First-principles data

Ca4YAg5 [P4/mmm]; r2SCAN; colour CIELAB (L*): 81; colour CIELAB (a*): 0.00; colour CIELAB (b*): 12; colour CIELAB (C*): 12
Sc6Mg5Al [Cmmm]; r2SCAN; colour CIELAB (L*): 81; colour CIELAB (a*): 0.00; colour CIELAB (b*): 0.00; colour CIELAB (C*): 0.00
Ca2La2Ir [P4/mmm]; r2SCAN; colour CIELAB (L*): 79; colour CIELAB (a*): 0.00; colour CIELAB (b*): 10; colour CIELAB (C*): 10
La2RhGa5 [Cmcm]; r2SCAN; colour CIELAB (L*): 80; colour CIELAB (a*): 2; colour CIELAB (b*): 0.00; colour CIELAB (C*): 2
BaPd3In [Imma]; r2SCAN; colour CIELAB (L*): 79; colour CIELAB (a*): -1; colour CIELAB (b*): -1; colour CIELAB (C*): 1
Hf2Rh4Pd2B [I4/mmm]; r2SCAN; colour CIELAB (L*): 78; colour CIELAB (a*): 3; colour CIELAB (b*): -1; colour CIELAB (C*): 3
Nb3V2W4 [P-3m1]; r2SCAN; colour CIELAB (L*): 81; colour CIELAB (a*): 1; colour CIELAB (b*): 1; colour CIELAB (C*): 1
Ca5Ag4Ge [P4/mmm]; r2SCAN; colour CIELAB (L*): 81; colour CIELAB (a*): 0.00; colour CIELAB (b*): 8; colour CIELAB (C*): 8
La2Pd4GaSn [P-3m1]; r2SCAN; colour CIELAB (L*): 66; colour CIELAB (a*): 9; colour CIELAB (b*): -1; colour CIELAB (C*): 9
TiNb2Pd [P4mm]; r2SCAN; colour CIELAB (L*): 84; colour CIELAB (a*): 0.00; colour CIELAB (b*): 7; colour CIELAB (C*): 7
La2Pt4Sn3Sb [P-4m2]; r2SCAN; colour CIELAB (L*): 76; colour CIELAB (a*): 1; colour CIELAB (b*): 11; colour CIELAB (C*): 11
Ba2ZnSn3 [Pmm2]; r2SCAN; colour CIELAB (L*): 74; colour CIELAB (a*): -2; colour CIELAB (b*): 5; colour CIELAB (C*): 6
La3Ni3Ge [C2/m]; r2SCAN; colour CIELAB (L*): 79; colour CIELAB (a*): 1; colour CIELAB (b*): 1; colour CIELAB (C*): 2
Ba2ScZn3Sn4 [P-4m2]; r2SCAN; colour CIELAB (L*): 77; colour CIELAB (a*): 0.00; colour CIELAB (b*): 2; colour CIELAB (C*): 2
La3YIn12 [P4/mmm]; r2SCAN; colour CIELAB (L*): 89; colour CIELAB (a*): -2; colour CIELAB (b*): 4; colour CIELAB (C*): 4
Ca2MgPd2 [C2/c]; r2SCAN; colour CIELAB (L*): 82; colour CIELAB (a*): 1; colour CIELAB (b*): 17; colour CIELAB (C*): 17
SmPtSn [P-62m]; r2SCAN; colour CIELAB (L*): 76; colour CIELAB (a*): 1; colour CIELAB (b*): 5; colour CIELAB (C*): 5
BaCu5AuP2 [P4/mmm]; r2SCAN; colour CIELAB (L*): 74; colour CIELAB (a*): -3; colour CIELAB (b*): 9; colour CIELAB (C*): 9
Y2Pd6P3 [P-62m]; r2SCAN; colour CIELAB (L*): 78; colour CIELAB (a*): -1; colour CIELAB (b*): 0.00; colour CIELAB (C*): 1
Hf2NiN [Cmcm]; r2SCAN; colour CIELAB (L*): 73; colour CIELAB (a*): 1; colour CIELAB (b*): 0.00; colour CIELAB (C*): 1
MgCu5Zn2 [Immm]; r2SCAN; colour CIELAB (L*): 89; colour CIELAB (a*): -1; colour CIELAB (b*): 11; colour CIELAB (C*): 11
Zr2VAlN [P4/mmm]; r2SCAN; colour CIELAB (L*): 76; colour CIELAB (a*): 4; colour CIELAB (b*): -6; colour CIELAB (C*): 7
Au5Al4 [Immm]; r2SCAN; colour CIELAB (L*): 87; colour CIELAB (a*): 0.00; colour CIELAB (b*): 2; colour CIELAB (C*): 2
Ba2RhCu [P63/mmc]; r2SCAN+rVV10; colour CIELAB (L*): 72; colour CIELAB (a*): -2; colour CIELAB (b*): -2; colour CIELAB (C*): 3
Ta3Ru5B2 [P4/mbm]; r2SCAN; colour CIELAB (L*): 79; colour CIELAB (a*): 0.00; colour CIELAB (b*): -1; colour CIELAB (C*): 1
NdFe2Si2 [I4/mmm]; r2SCAN; colour CIELAB (L*): 71; colour CIELAB (a*): 2; colour CIELAB (b*): 2; colour CIELAB (C*): 2
Ca2Pd5SnGe2 [P4/mbm]; r2SCAN; colour CIELAB (L*): 78; colour CIELAB (a*): 5; colour CIELAB (b*): 8; colour CIELAB (C*): 10
Sr3LaAl8 [R3m]; r2SCAN; colour CIELAB (L*): 81; colour CIELAB (a*): 0.00; colour CIELAB (b*): 2; colour CIELAB (C*): 2
Y6In2C [Fm-3m]; r2SCAN; colour CIELAB (L*): 73; colour CIELAB (a*): 8; colour CIELAB (b*): 1; colour CIELAB (C*): 8
La2Pd4In3 [Cmce]; r2SCAN; colour CIELAB (L*): 77; colour CIELAB (a*): 2; colour CIELAB (b*): 4; colour CIELAB (C*): 5
MnNiRuZn [P4mm]; r2SCAN; colour CIELAB (L*): 81; colour CIELAB (a*): -1; colour CIELAB (b*): 6; colour CIELAB (C*): 6
Ir2TaAl [P4/mmm]; r2SCAN; colour CIELAB (L*): 74; colour CIELAB (a*): 0.00; colour CIELAB (b*): -2; colour CIELAB (C*): 2